Compound  Space group  Functional  Result
Ca3Cu2Zn7  #166  r²SCAN  width of the hyperbolic frequency range 0.00 eV; ⟨ε2^inter⟩ (800–2500 nm) 45
CsZnPdF6  #74  r²SCAN  VB1–VB2 splitting in the spin channel of the VBM 0.00 eV
CoFe3Sb2(PO4)6  #146  HSE  theoretical energy gap 2.7 eV
GaAs (110) [F-43m] with a V3B4 (001) [Immm] overlayer  -  r2SCAN+rVV10  shortest interatomic distance across the interface 2.37 Å; interfacial dipole shift -0.307 eV
MgH2 (100) [P42/mnm] with a RuB2 (001) [Pmmn] overlayer  -  r2SCAN+rVV10  shortest interatomic distance across the interface 1.67 Å; interfacial dipole shift -0.591 eV
Na2LaBiSe4  #10  r2SCAN+rVV10  absolute value of eQV_zz/h at the bismuth nucleus 29.5 MHz; highest zero-field quadrupole resonance frequency of the Bi nuclei 4.77 MHz
film of K2Te (110) [Fm-3m] on Ge (110) [Fd-3m]  -  r2SCAN+rVV10 with HSE06 band edges  valence band offset Ev(K2Te) − Ev(Ge) -1.94 eV; conduction band offset Ec(K2Te) − Ec(Ge) 0.166 eV
Zr6CuTe2  #189  PET-MAD-S 1.6 (machine-learned potential)  formation energy from the elements -0.6 eV/atom